DFT results

Within SevenNet-0 (machine-learned potential), Sr2YTaO6 in Amm2 is found to have a cell volume (20 atoms) of 312.4 Å³ and a volume per atom of 15.62 Å³.

tetragonal Tb₂Pd₂Pb in P4/mbm, No. 127 was studied in r²SCAN, where its volume of the conventional unit cell (Z = 2) equals 224.1 Å³ and its volume per atom equals 22.41 Å³.

orthorhombic BaScMg in Imma, No. 74 was studied in vdW-DF2, where its volume of the unit cell (Z = 4) equals 426.7 Å³.

Within r²SCAN, orthorhombic LaCrS₃ in Pnma, No. 62 is found to have a cell volume (Z = 4) of 398.4 Å³ and a volume per atom of 19.92 Å³.

monoclinic Ba₃ScRhBi₄ in Cm, No. 8 was studied in r²SCAN, where its volume of the unit cell equals 5064 Å³, its number of atoms in the cell equals 144 and its volume per atom equals 35.17 Å³.

orthorhombic Au₅SnAs₂ in Immm, No. 71 was studied in GGA-PBEsol, where its volume of the conventional unit cell equals 310.7 Å³ and its number of atoms in the cell equals 16.

tetragonal Au₂ZnGeS₄ in I4̄, No. 82 was studied in GGA-PBEsol, where its unit cell volume (16 atoms) equals 330.5 Å³.

Within r2SCAN+rVV10, alpha-NaN₃ is found to have a volume of the conventional unit cell (Z = 2) of 107.9 Å³ and a volume per atom of 13.49 Å³.

Within GGA-PBEsol, CdSnSeTe in R-3m is found to have a cell volume (hexagonal axes) of 636.5 Å³, a number of formula units Z of 6 and a volume per atom of 26.52 Å³.

Within GGA-PBEsol, Ge3Si5 in I-42m is found to have a cell volume V (16 atoms) of 335.0 Å³.

Within GGA-PBEsol, Sn2Ge3Si3 in Cm is found to have a cell volume V (16 atoms) of 389.3 Å³.

Within r²SCAN, rhombohedral Mg₂AsH in R3̄m, No. 166 is found to have a volume of the conventional unit cell (hexagonal axes) of 261.1 Å³, a number of atoms in the cell of 12 and a volume per atom of 21.76 Å³.

Within r²SCAN, rhombohedral K₃Ca₂La₃S₈ in R3̄m, No. 166 is found to have a volume of the unit cell (hexagonal axes, 48 atoms) of 1319 Å³.

Within GGA-PBE, hexagonal Hf₃Ti₆Fe₄As in P6₃/mmc, No. 194 is found to have a unit cell volume of 453.6 Å³ and a number of atoms in the cell of 28.

monoclinic Sn₃Si₂Ge in Cm, No. 8 was studied in LDA, where its unit cell volume (Z = 2) equals 313.6 Å³ and its volume per atom equals 26.13 Å³.

In2Ga4PBi5 in P3m1 was studied in GGA-PBEsol, where its cell volume V (Z = 1) equals 378.2 Å³.